DFT results

Formula & Symmetry & Functional & Result \\
\hline
Ga2AlBSb4 & P-42m, #111 & DFT (r2SCAN) & unit cell volume 209.1 Å³; number of atoms in the cell 8; volume per atom 26.14 Å³ \\
Fe2P-type MnFeP & - & PET-OMat-S (machine-learned potential) & unit cell volume (9 atoms) 101.8 Å³ \\
CaY3Pt4Cd2 & C2, #5 & DFT-PBEsol & unit cell volume (20 atoms) 425.2 Å³ \\
Bi2ScO4F & C2/m, #12 & BEEF-vdW & unit cell volume 229.2 Å³; number of atoms in the cell 16; volume per atom 14.32 Å³ \\